Compound  Symmetry  Method  Percentage of solar radiation absorbed by an opaque slab [%]  T_vis of a 10 nm film [%]  Hyperbolic bandwidth [eV]  Average interband contribution to Im(ε) in the 800–2500 nm range
Ba3Bi4  Cmcm  r2SCAN+rVV10  52  32  0.00  17
hexagonal RuScY  #189  r²SCAN  41  16  0.00  45